Crystal, Symmetry, Theory, Result
NiGa2Al6, P-62m, r²SCAN, elastic constant (C11) 192 GPa; elastic constant (C12) 51.4 GPa; elastic constant (C13) 37.7 GPa; elastic constant (C33) 161 GPa; elastic constant (C44) 46.2 GPa
ScMoB2, Amm2, r²SCAN, elastic constant (C44) 186 GPa; elastic constant (C55) 182 GPa; elastic constant (C66) 216 GPa
Mg8Pd2Zn, C2/m, r²SCAN, elastic constant (C11) 69.7 GPa; elastic constant (C12) 31.1 GPa; elastic constant (C13) 37.9 GPa; elastic constant (C22) 106 GPa; elastic constant (C23) 49.3 GPa; elastic constant (C33) 91.8 GPa
Nb3AlC, Cmcm, r²SCAN, elastic constant (C44) 100 GPa; elastic constant (C55) 118 GPa; elastic constant (C66) 154 GPa
Mg8In3, C2/m, r²SCAN, elastic constant (C46) -0.5 GPa
C16H16CdO10S, C2, r2SCAN+rVV10, elastic constant (C11) 40.6 GPa; elastic constant (C12) 14.2 GPa; elastic constant (C13) 11.7 GPa; elastic constant (C22) 24.0 GPa; elastic constant (C23) 15.3 GPa; elastic constant (C33) 25.7 GPa
CuGe2P3, Cc, r²SCAN, elastic constant (C46) -14.6 GPa
C14H10Br2CuN4, P21/c, r2SCAN+rVV10, elastic constant (C44) 8.3 GPa; elastic constant (C55) 5.5 GPa; elastic constant (C66) 11.6 GPa; elastic constant (C15) 1.3 GPa; elastic constant (C25) -1.8 GPa; elastic constant (C35) -2.3 GPa